First-principles data

In4PSb3 (space group P3m1) | HSE06 hybrid DFT | volume of the unit cell 261.0 Å³ | number of atoms in the cell 8
GdSeCl (space group Pmmn) | r²SCAN+rVV10 | volume of the unit cell (6 atoms) 175.1 Å³ | volume per atom 29.19 Å³
Pt5ScSb (space group P4/mmm) | vdW-DF3-opt1 | volume of the unit cell 120.3 Å³ | number of formula units Z 1
Au3GeBi2 (space group Imm2) | r2SCAN meta-GGA | volume of the unit cell 272.0 Å³ | number of atoms in the cell 12
ordered Ta0.5Nb0.5P (space group R-3m) | GGA-PBEsol | volume of the unit cell (hexagonal axes, 12 atoms) 189.9 Å³
Rh3LaC (space group Pm-3m) | r2SCAN meta-GGA | volume of the unit cell 76.20 Å³ | number of atoms in the cell 5
delta-SnAu | CHGNet 0.3.0 (machine-learned potential) | volume of the unit cell (4 atoms) 96.06 Å³
HfBa2O4 (space group I4/mmm) | r2SCAN meta-GGA | volume of the unit cell 234.1 Å³ | number of atoms in the cell 14 | volume per atom 16.72 Å³
Co4Cr8P11As (space group Pm) | GGA-PBE | volume of the unit cell 292.8 Å³ | number of formula units Z 1
Zn2Cd2MgS5 (space group Imm2) | PET-OMat-S (machine-learned potential) | volume of the unit cell 460.9 Å³ | number of atoms in the cell 20 | volume per atom 23.05 Å³
SnKRbSe2S (space group P-1) | r²SCAN+rVV10 | volume of the unit cell 398.9 Å³ | number of formula units Z 2 | volume per atom 33.24 Å³
SnPmCsS3 (space group P21/m) | r²SCAN+rVV10 | volume of the unit cell 390.5 Å³ | number of formula units Z 2
GaAl2N3 (space group I4/mmm) | rev-vdW-DF2 | volume of the unit cell 106.5 Å³ | number of formula units Z 2
rhombohedral Bi2Se3 (space group R-3m) | rev-vdW-DF2 | volume of the unit cell (hexagonal axes, 15 atoms) 435.6 Å³
Al6P4SbAs (space group C222) | GGA-PBEsol | volume of the unit cell (24 atoms) 530.9 Å³ | volume per atom 22.12 Å³
ZrNbPb2O6 (space group P4/mmm) | SevenNet-0 (machine-learned potential) | volume of the unit cell (Z = 1) 144.4 Å³
K2AgIrCl6 (space group P-3m1) | r2SCAN meta-GGA | volume of the unit cell (10 atoms) 278.4 Å³
Ga2Nb2ZrHf (space group I4mm) | PET-MAD-S 1.6 (machine-learned potential) | volume of the unit cell 226.2 Å³ | number of atoms in the cell 12
AlSb (space group F-43m) | DFT-LDA | volume of the unit cell (8 atoms) 227.8 Å³
Ti3Mg4O10 (space group P-1) | HSE06 hybrid DFT | volume of the unit cell 742.6 Å³ | number of formula units Z 4 | volume per atom 10.92 Å³
NaSe (space group P63/mmc) | r2SCAN meta-GGA | volume of the unit cell 202.2 Å³ | number of atoms in the cell 8
RhNiLa2Ge6 (space group Amm2) | r2SCAN meta-GGA | volume of the unit cell (20 atoms) 386.4 Å³
Ga2Al2P3N (space group P3m1) | r2SCAN meta-GGA | volume of the unit cell (8 atoms) 144.2 Å³
VRbOBrCl3 (space group P1) | GGA-PBEsol | volume of the unit cell 183.4 Å³ | number of formula units Z 1 | volume per atom 26.20 Å³